{"formula": "hexagonal potassium bismuthide", "sg": "P63/mmc, No. 194", "xc": "r2SCAN+rVV10", "absolute ratio of negative- to positive-Grüneisen mode contributions to thermal expansion at room temperature, calculated with r²SCAN [%]": 9, "adiabatic barocaloric coefficient dT/dp at room temperature from r2SCAN with van der Waals corrections [K/GPa]": 25.63}